compound  symmetry  case  functional  result
Ba8As3PCl4  R-3m  -  r²SCAN+rVV10  electron effective mass for density of states calculations 1.1 mₑ; Nc at room temperature 2.7e+19 cm⁻³; energy separation to the next conduction band 0.00 eV; effective mass (holes) 3.5 mₑ; density of states effective mass of holes 9.6 mₑ; hole effective density of states (Nv) at room temperature 7.4e+20 cm⁻³
Ge3Te2Se  Pmmn  conduction-band electrons  HSE06 + SOC  Seebeck coefficient α for a doping density of 1e+18/cm³ at 600 K -394 μV/K; Seebeck coefficient α for a doping density of 1e+19/cm³ at 600 K -438 μV/K; Seebeck coefficient α for a doping density of 1e+20/cm³ at 600 K -266 μV/K; Seebeck coefficient α for a doping density of 1e+21/cm³ at 600 K -131 μV/K
Zn9Rh2Pr  I41/amd  -  r²SCAN+rVV10  bulk modulus K 115 GPa
GaNiLa3  C2/m  -  r2SCAN  Fermi-level DOS projected onto La 5d orbitals (per eV per La atom) 0.98; Fermi-level DOS projected onto La 4f orbitals (per eV per La atom) 0.12; Fermi-level DOS projected onto Ni 3d orbitals (per eV per Ni atom) 0.36; Fermi-level DOS projected onto Ga 4s orbitals (per eV per Ga atom) 0.022; Fermi-level DOS projected onto Ga 4p orbitals (per eV per Ga atom) 0.26